Computed values

Compound	Symmetry	Theory	Lowest principal plasma energy [eV]	Ratio of the second-largest to the largest principal plasma energy	Total solar absorptance of a smooth, flat surface [%]	−ε′/ε″ (633 nm)	Reflectance R at λ = 633 nm [%]
Na4Bi3	I4/mmm	r2SCAN	1.30	1	25	2.83	74